DFT results

Task: estimate the BLYP result for Na₃Li(SO₄)₂·6H₂O (R3c).
Answer: isotropic shear modulus 13.8 GPa, isotropic Young's modulus 35.4 GPa, isotropic Poisson's ratio 0.281, elastic constant C11 47.2 GPa, elastic constant C12 19.3 GPa and elastic constant C13 15.2 GPa

Q: What does DFT (r2SCAN) give for CaRhBN (P4/nmm)?
A: The quadrupole coupling size (N) is 1.21 MHz and the highest NQR line (N) is 0.904 MHz.

Q: What does r2SCAN+D4 give for RbCuS (I4/mmm) (I4/mmm symmetry prior to optimization)?
A: The mean electronic relative permittivity is 3.333, the long-wavelength refractive index (mean over directions) is 1.826 and the birefringence (extraordinary less ordinary index) is -0.219.

Task: estimate the DFT (PBEsol) result for PdAlSb (F4̄3m) (lattice parameters set to NiAlSb values).
Answer: lowest optical phonon at the zone centre (negative if imaginary) 220.5 cm⁻¹

Q: What does anisotropic Eliashberg theory in PBEsol give for BaCd₄Ge₂ (P4₂/mnm)?
A: The superconducting temperature by anisotropic Eliashberg theory is 2.3 K.

Q: What does DFT (r2SCAN) give for Nb3V2W2 (C2/m)?
A: The elastic constant (C11) is 304 GPa, the elastic constant (C12) is 158 GPa, the elastic constant (C13) is 171 GPa, the elastic constant (C22) is 317 GPa, the elastic constant (C23) is 163 GPa and the elastic constant (C33) is 298 GPa.

Q: What does r2SCAN + SOC give for V₂CoPt (P4/mmm)?
A: The orbital moments (spins along a, Co) is 0.040 μB.

Task: estimate the DFT (r2SCAN) result for amorphous Fe56Co25B14Zr5 (remark: a learned potential made the glass).
Answer: harmonic heat capacity (100 K) 0.230 J/(g K), harmonic heat capacity (150 K) 0.320 J/(g K), harmonic heat capacity (200 K) 0.372 J/(g K), harmonic heat capacity (250 K) 0.403 J/(g K), harmonic heat capacity (300 K) 0.423 J/(g K) and harmonic heat capacity (400 K) 0.446 J/(g K)

Q: What does DFT (r2SCAN) give for NaBa₂Cu₃S₅ (C2/m)?
A: The hole mass (along b) is 1.1 m_e and the hole mass (along a) is 1.1 m_e.

Task: estimate the r2SCAN+rVV10 result for C₁₁H₁₂OS₂ (P1̄).
Answer: calculated band gap 2.32 eV

Q: What does r2SCAN+rVV10 give for a film of B2 YAg(100) on tetragonal BaTiO₃(100) (remark: this method failed a lab check: work of separation)?
A: The work of separation is 3.02 J/m².

Q: What does DFT (r2SCAN) give for ScZr₄N (C2/c)?
A: The states at the Fermi level is 0.96 per eV per atom.

Task: estimate the r2SCAN shifted to the HSE06 gap result for BiAuOS (P21).
Answer: refractive index at long wavelengths 2.80, electronic permittivity 7.84, refractive index at 589 nm 3.17, birefringence at long wavelengths 0.067, birefringence at 589 nm 0.161 and onset of direct absorption at 1 per μm 2.16 eV

Q: What does r2SCAN+rVV10 give for Sr₂GaSbAs (P2₁/m)?
A: The permittivity at 633 nm (ε1) is 6.3 and the permittivity at 633 nm (ε2) is 5.6.

Q: What does hybrid DFT (HSE06) give for sodium in an interstitial position in amorphous SiN₁.₃₃₃ (remark: this method failed its lab check in oxides; a learned potential made the glass; the carrier often lies away from the defect)?
A: The standard deviation over sites of the transition level above valence band (+1/0) is 0.28 eV.

Task: estimate the DFT (r2SCAN) result for PbCdSe₂ (R3̄m) (+2% strain along [0001], no Poisson relaxation).
Answer: mean distance to the nearest neighbour 2.939 Å, shortest distance from Pb to its first shell of neighbours 3.091 Å and longest distance from Pb to its first shell of neighbours 3.091 Å